Computed values

compound & symmetry & theory & result \\
\hline
tetragonal ordered LuW₀.₅Mo₀.₅ & P4mm, no. 99 & PBEsol & volume of the unit cell 82.88 Å³; number of atoms in the cell 4; volume per atom 20.72 Å³ \\
rhombohedral Br₁₂IrTb₇ & R3̄, no. 148 & r2SCAN+rVV10 & cell volume (hexagonal axes) 1873 Å³; number of formula units Z 3; volume per atom 31.21 Å³ \\
triclinic CoH₄C₆O₃ & P1̄, no. 2 & r2SCAN+rVV10 & volume of the unit cell 318.6 Å³; number of atoms in the cell 28 \\
Ti3Zr2C2N3 & C2/m & r2SCAN & unit-cell volume (20 atoms) 218.4 Å³ \\